Simulation summary

layered Li2MnO3 (C2/m)
functional: r2SCAN+U
reaction energy for O$_2$ evolution: 5.73 eV per molecule
weight fraction released as O$_2$ in the first step: 6.8 %